{"formula": "NpPd3Si2", "sg": "Imma", "xc": "PBE", "unit cell volume [Å³]": 410.2, "number of formula units Z": 4}
{"formula": "Mg5Be7As8", "sg": "P3m1", "xc": "r2SCAN+rVV10", "unit cell volume [Å³]": 329.0, "number of formula units Z": 1}
{"formula": "cubic perovskite SrCsBr₃", "xc": "PBEsol", "unit cell volume [Å³]": 205.7, "number of atoms in the cell": 5}
{"formula": "ZnY₃N", "sg": "No. 62", "xc": "r²SCAN", "unit cell volume (20 atoms) [Å³]": 425.2}
{"formula": "PdCo₃", "sg": "No. 44", "xc": "PET-OMat-S (machine-learned potential)", "unit cell volume [Å³]": 96.75, "number of atoms in the cell": 8, "volume per atom [Å³]": 12.09}
{"formula": "Li₄Fe₂O₉", "sg": "No. 1", "xc": "PBE", "unit cell volume [Å³]": 180.9, "number of atoms in the cell": 15, "volume per atom [Å³]": 12.06}
{"formula": "Mg3Co4Ge4", "sg": "I-43m", "xc": "r²SCAN", "unit cell volume [Å³]": 346.1, "number of formula units Z": 2, "volume per atom [Å³]": 15.73}
{"formula": "Mg₅SrAs₄", "sg": "No. 164", "xc": "r²SCAN", "unit cell volume (Z = 1) [Å³]": 230.7}